Compound; Symmetry; Theory; Average distance from La to its 10 nearest neighbors [Å]; Average distance from Y to its 10 nearest neighbors [Å]
monoclinic Ca₂LaYAg₂Te₆; #12; r2SCAN meta-GGA; 3.414; 3.338